According to r²SCAN+rVV10, Cu4BC3N2 [P3m1] has a total spin moment per formula unit of 0.00 μB.